Simulation summary

La3Ag (Imm2)
functional: r²SCAN
elastic constant C44: 9.9 GPa
elastic constant C55: 14.5 GPa
elastic constant C66: 19.3 GPa

Ca₂Rh₂Zn₃ (C2/m)
functional: r²SCAN
elastic constant C11: 82.5 GPa
elastic constant C12: 40.0 GPa
elastic constant C13: 35.3 GPa
elastic constant C22: 133 GPa
elastic constant C23: 75.4 GPa
elastic constant C33: 111 GPa

CaTeO₃ (calcium tellurite) (P2₁/c)
functional: r²SCAN
elastic constant C44: 24.7 GPa
elastic constant C55: 18.9 GPa
elastic constant C66: 16.0 GPa
elastic constant C15: -4.0 GPa
elastic constant C25: 6.4 GPa
elastic constant C35: -9.9 GPa

C14H12Cl6Si2 (P-1)
functional: r2SCAN+rVV10
elastic constant C24: 3.2 GPa
elastic constant C25: -0.9 GPa
elastic constant C26: 1.1 GPa
elastic constant C34: -2.1 GPa
elastic constant C35: 0.4 GPa
elastic constant C36: 1.4 GPa

V₉Cu (Cmmm)
functional: r²SCAN
elastic constant C44: 51.7 GPa
elastic constant C55: 52.9 GPa
elastic constant C66: 1.4 GPa

Ca₁₁Al₁₄O₃₂ (C2)
functional: r²SCAN
elastic constant C44: 49.2 GPa
elastic constant C55: 54.7 GPa
elastic constant C66: 49.6 GPa
elastic constant C15: 2.7 GPa
elastic constant C25: -0.7 GPa
elastic constant C35: 0.3 GPa

AgCuInGaSe₄ (I4̄)
functional: r2SCAN+rVV10
elastic constant C11: 81.0 GPa
elastic constant C12: 55.4 GPa
elastic constant C13: 54.9 GPa
elastic constant C33: 76.1 GPa
elastic constant C44: 27.8 GPa
elastic constant C66: 29.7 GPa

Sr2NiSbN (P4/mmm)
functional: r²SCAN
elastic constant C11: 106 GPa
elastic constant C12: 31.6 GPa
elastic constant C13: 28.9 GPa
elastic constant C33: 241 GPa
elastic constant C44: 30.9 GPa
elastic constant C66: 33.2 GPa